According to r2SCAN meta-GGA, Bi3ScO6 [#148] has a hydrogenic acceptor binding energy of 43.8 meV, an effective acceptor Bohr radius a_A of 5.7 Å, a hydrogenic donor binding energy of 33.7 meV, an effective Bohr radius of a hydrogenic donor of 7.3 Å and a static relative permittivity ε_r screening a point charge of 29.6.
At the r2SCAN+rVV10 level, BiCuO2 [#11] shows a hydrogenic acceptor binding energy of 79.1 meV, an effective acceptor Bohr radius a_A of 4.3 Å, a hydrogenic donor binding energy of 15.7 meV, an effective Bohr radius of a hydrogenic donor of 21.2 Å and a static relative permittivity ε_r screening a point charge of 22.0.